Within r2SCAN with HSE06's shift, Si₀.₉₁B₀.₀₉O₀.₄₆₇N₀.₉₉₂ glass (remark: a learned potential made the glass) is found to have a theoretical optical band gap E_g from the Tauc plot of 4.885 eV and an index of refraction at 633 nm of 1.880.
orthorhombic Ba1 Rh2 Zn1 (space group Pmmn, no. 59) was studied in DFT (r2SCAN), where its Fermi-level DOS projected onto Ba 5d orbitals (per eV per Ba atom) equals 0.17, its Fermi-level DOS projected onto Rh 4d orbitals (per eV per Rh atom) equals 1.36 and its Fermi-level DOS projected onto Zn 3d orbitals (per eV per Zn atom) equals 0.019.
Within DFT (r2SCAN), orthorhombic Ge3 Ir1 La2 (space group Pmm2, no. 25) is found to have an imaginary part of the interband dielectric function at 0.5 eV of 58, an imaginary part of the interband dielectric function at 0.75 eV of 36, an imaginary part of the interband dielectric function at 1 eV of 30, an imaginary part of the interband dielectric function at 1.25 eV of 23, an imaginary part of the interband dielectric function at 1.5 eV of 20 and an imaginary part of the interband dielectric function at 2 eV of 18.
Neutral antisite Pt on the Rh sublattice (Pt_{Rh}) in tetragonal Mo2 Pt1 Rh1 (space group P4/mmm, no. 123) (32-atom cell) was studied in DFT (PBEsol), where its density of states within about 0.4 eV of the Fermi energy equals 0.761 states/eV per atom.